crystal & symmetry & system & method & remark & result \\
\hline
melt-quenched amorphous Si$_{45}$H$_{40}$N$_{15}$ (ρ = 2.065 g/cm³) & - & - & r2SCAN+rVV10 & a learned potential made the glass & phonon heat capacity C$_{v}$(100 K) in the harmonic approximation 0.291 J/(g K); phonon heat capacity C$_{v}$(150 K) in the harmonic approximation 0.468 J/(g K); phonon heat capacity C$_{v}$(200 K) in the harmonic approximation 0.629 J/(g K); phonon heat capacity C$_{v}$(250 K) in the harmonic approximation 0.768 J/(g K); phonon heat capacity C$_{v}$(300 K) in the harmonic approximation 0.884 J/(g K); phonon heat capacity C$_{v}$(400 K) in the harmonic approximation 1.06 J/(g K) \\
BiPt$_{3}$O$_{8}$ & P6$_{3}$mc & temp. 600 K & DFT (r2SCAN) & - & median heat-carrier MFP 38 nm; thermal-conductivity-weighted median phonon group velocity 2.3 km s⁻¹; τ$_{median}$ of heat-conducting phonons 15 ps \\
BaB$_{2}$GeO$_{6}$ & R-3 & under uniaxial strain of +1.5% in the [0001] direction, other dimensions fixed & DFT-PBEsol & - & softest optical mode frequency at q = 0 (negative if unstable) 95.34 cm⁻¹; one-third of the trace of the high-frequency dielectric tensor 3.342; static refractive index n(0) averaged over directions 1.828; refractive index difference n$_{e}$ − n$_{o}$ -0.106 \\
ZrTiW & Imma & - & DFT (r2SCAN) & - & principal EFG component V$_{zz}$ at the Zr site 4.78 ×10²¹ V/m²; quadrupole asymmetry parameter for zirconium 0.90; abs(C$_{Q}$) for Zr 20.4 MHz; highest zero-field quadrupole resonance frequency of the Zr nuclei 5.47 MHz; principal EFG component V$_{zz}$ at the Ti site -2.78 ×10²¹ V/m²; quadrupole asymmetry parameter for titanium 0.83 \\
ordered CdSiP$_{0.5}$As$_{1.5}$ & P1 & - & DFT-PBEsol & - & average volume per atom 23.0 Å^3/atom \\
Ba3Ge4 & Cmmm & -0.5% biaxial strain in the (001) plane & DFT (r2SCAN) & doubtful: the gap is so narrow that the bands may be crossed or inverted & calculated band gap 0.12 eV \\
ZrSi$_{7}$C$_{3}$Ge$_{5}$ & R3m & - & PET-MAD-S 1.6 (machine-learned potential) & without LO-TO splitting & top zone-centre optical mode 770 cm⁻¹ \\
Zr$_{8}$C$_{3}$N$_{4}$ & I4/mmm & - & DFT (r2SCAN) & - & average volume per atom 13.3 Å^3/atom \\